DFT results

When a Sb atom occupying a Ni lattice site (Sb_{Ni}) in nickel chloride [P6₃mc] (on 1 of 18 sublattice sites) is calculated with r2SCAN+rVV10, the a-axis lattice constant is 3.482 Å, the unit-cell edge length c is 11.50 Å, the mean dopant-site bond length (CN = 6) is 2.621 Å and the change in average atomic volume is 2.445 %.